Calculated properties

According to r2SCAN, cubic Fe2 Ni1 Sn1 [No. 216] has a unit cell volume (Z = 4) of 215.1 Å³ and a volume per atom of 13.44 Å³. At the rev-vdW-DF2 level, trigonal Ge2 S5 Sb2 [No. 164] shows a unit cell volume of 201.2 Å³, a number of formula units Z of 1 and a volume per atom of 22.36 Å³. According to r2SCAN+SOC, monoclinic Al2 Ga4 N4 P1 Sb1 [No. 8] has a conventional cell volume (24 atoms) of 351.1 Å³ and a volume per atom of 14.63 Å³. At the r2SCAN level, tetragonal N5 Pm4 Sm1 [No. 79] shows a volume of the conventional unit cell of 330.2 Å³, a number of formula units Z of 2 and a volume per atom of 16.51 Å³.